Calculated properties

compound & symmetry & method & remark & highest Γ-point phonon frequency [1/cm] \\
\hline
CoSbAsO6 & P-31c, No. 163 & r2SCAN+U & without LO-TO splitting & 730 \\
BaNi3Ag2 & P6/mmm, No. 191 & HSE06 hybrid DFT & doubtful: a missing or small moment may come from starting with too little spin, or none; without LO-TO splitting & 230 \\